[DFT-HSE06] monoclinic HfO2 in P2_1/c, pair made of a Sc-on-Hf substitution and the F interstitial (remark: the host may rearrange around Sc_Hf–F_i(-1); Sc_Hf–F_i can rearrange into a lower defect): (-1/-2) double acceptor level above the valence band = 1.62 eV, (-1/-2) double acceptor level below the conduction band = 4.07 eV
[DFT-r2SCAN] CaAsO3 in P1: As 4s orbital occupancy per atom = 0.9, occupied As 4s band center relative to the valence band maximum = -7.46 eV, As 4p orbital occupancy per atom = 1.5, occupied As 4p band center relative to the valence band maximum = -4.41 eV, O 2p orbital occupancy per atom = 5.1, occupied O 2p band center relative to the valence band maximum = -2.85 eV